compound & space group & theory & magnetic moment [μB/formula unit] \\
\hline
triclinic Si₂P₄O₃F₂ & P1̄, no. 2 & r2SCAN+rVV10 & 0.00 \\